## cubic Tl2ZnCoF6 in Fm-3m
r2SCAN+U results
mean Bader charge (Tl): 0.89 e
mean Bader charge (Zn): 1.52 e
mean Bader charge (Co): 1.55 e
mean Bader charge (F): -0.81 e

## tetragonal ordered Mg0.5Zn0.5In7 in P4/mmm
DFT (r2SCAN) results
mean Bader charge (Mg): 1.43 e
mean Bader charge (Zn): -0.08 e
mean Bader charge (In): -0.10 e